3R-GaSe, tantalum substitutional on selenium (site 1 of 2), 25% Ta doping; rev-vdW-DF2; average of the 3 shortest interatomic distances from the doping site: 2.613 angstrom; relative change in volume per atom: -12.26 %
triclinic Hf2TaS5Te (P1), nitrogen substitutional on sulfur (site 2 of 5), 1 in every 20 substituted; r²SCAN+D3(BJ); average of the 3 shortest interatomic distances from the doping site: 2.028 angstrom